Simulation summary

Task: estimate the DFT-r2SCAN result for IrCo2 in P-3m1, trigonal.
Answer: mass density 14.05 g/cm^3, E_coh per atom 5.44 eV/atom and Fermi-level density of states 0.90 per eV per atom

Task: estimate the r2SCAN+rVV10 result for amorphous Si59B23Ti18 oxide (remark: a learned potential made the glass).
Answer: ρ 2.27 g/cm^3

Task: estimate the DFT-r2SCAN result for GaLaCa3Sb4 in Immm, orthorhombic.
Answer: mass density 4.70 g/cm^3, energy relative to competing phases 80 meV/atom, E_coh per atom 3.61 eV/atom and Fermi-level density of states 0.11 per eV per atom

Task: estimate the r2SCAN+rVV10 result for TaBi3Ba2O12 in P-31m, trigonal.
Answer: mass density 6.98 g/cm^3, energy relative to competing phases 45 meV/atom and E_coh per atom 4.96 eV/atom

Q: What does DFT-r2SCAN give for Pd2Sc in I4/mmm, tetragonal?
A: The mass density is 8.55 g/cm^3, the energy relative to competing phases is 107 meV/atom, the E_coh per atom is 4.88 eV/atom and the Fermi-level density of states is 0.59 per eV per atom.

Q: What does r2SCAN+U give for NiCu2O4 in C2/c, monoclinic?
A: The mass density is 6.11 g/cm^3 and the energy relative to competing phases is 75 meV/atom.

Task: estimate the r2SCAN+rVV10 result for AuTmTe2 in P-3m1, trigonal.
Answer: mass density 9.52 g/cm^3 and energy relative to competing phases 163 meV/atom

Q: What does DFT-r2SCAN give for CuCa2Ge2As in P3m1, trigonal?
A: The mass density is 4.67 g/cm^3, the energy relative to competing phases is 41 meV/atom, the E_coh per atom is 3.83 eV/atom and the Fermi-level density of states is 0.10 per eV per atom.

Q: What does rev-vdW-DF2 give for BiSnLa in P4/nmm, tetragonal?
A: The mass density is 8.23 g/cm^3, the energy relative to competing phases is 101 meV/atom and the Fermi-level density of states is 0.65 per eV per atom.

Q: What does DFT-r2SCAN give for Co2ZnGa in P4/mmm?
A: The mass density is 8.91 g/cm^3.

Q: What does r2SCAN+rVV10 give for non-crystalline aluminum calcium germanium silicon oxide (Ca/(Al+Ca+Ge+Si) = 0.21, Ge/(Al+Ca+Ge+Si) = 0.16, Si/(Al+Ca+Ge+Si) = 0.14) (remark: a learned potential made the glass)?
A: The ρ is 3.203 g/cm^3, the Young's modulus is 95.158 GPa, the average coordination number of the cations is 4.674, the mean bond distance is 1.934 Å and the per-atom formation energy is -2.966 eV/atom.

Q: What does r2SCAN+rVV10 give for SrGa2Ge2As2 in R-3m?
A: The mass density is 5.24 g/cm^3, the energy relative to competing phases is 3 meV/atom and the E_coh per atom is 3.74 eV/atom.